First-principles data

## B2Be3Mo2 in Cmmm
r2SCAN results
magnetic moment: 0.54 μB/formula unit

## Os2Be2AlSiH in P1
r2SCAN results
magnetic moment: 0.00 μB/formula unit

## Ba3CrLuO6 in R-3c
r2SCAN results
magnetic moment: 0.00 μB/formula unit

## CdMgP2Sr in P3m1
r²SCAN+rVV10 results
magnetic moment: 0.00 μB/formula unit